When Ba$_{2}$GeTe$_{2}$F$_{2}$ (P-4m2) is calculated with r2SCAN, the cell volume (Z = 1) is 205.6 Å³. We ran LDA on SiSn (P3m1) and found that its cell volume is 206.4 Å³, its number of formula units Z is 4 and its volume per atom is 25.80 Å³. When LiSrGaAs$_{2}$ (I-4m2) is calculated with r2SCAN, the cell volume V is 216.0 Å³ and the number of atoms in the cell is 10. We ran r2SCAN on In$_{4}$AlN$_{5}$ (I4/mmm) and found that its volume of the unit cell is 238.4 Å³ and its number of atoms in the cell is 20. When Pb$_{2}$Cd$_{2}$SSe$_{3}$ (R3m) is calculated with r2SCAN, the cell volume V (hexagonal axes) is 777.1 Å³, the number of formula units Z is 3 and the volume per atom is 32.38 Å³. We ran PBE on TiWRu$_{3}$Ni$_{3}$ (Pmm2) and found that its conventional cell volume is 105.2 Å³ and its number of formula units Z is 1. When TiNb$_{2}$Al (I4/mmm) is calculated with r2SCAN, the volume of the unit cell is 275.2 Å³ and the number of atoms in the cell is 16. We ran r2SCAN on YFe5Al7 (Imm2) and found that its cell volume V (Z = 2) is 376.7 Å³. We ran PBE on Hg$_{3}$STe$_{2}$ (I-4m2) and found that its conventional cell volume (12 atoms) is 399.2 Å³. When Pt$_{2}$ZnSn$_{4}$ (R-3m) is calculated with r2SCAN, the cell volume (hexagonal axes, 21 atoms) is 458.2 Å³. We ran r2SCAN on HfCo5 (P6/mmm) and found that its volume of the unit cell (6 atoms) is 76.56 Å³ and its volume per atom is 12.76 Å³. When RhZn2 (Cmcm) is calculated with r2SCAN, the conventional cell volume is 161.3 Å³, the number of atoms in the cell is 12 and the volume per atom is 13.44 Å³.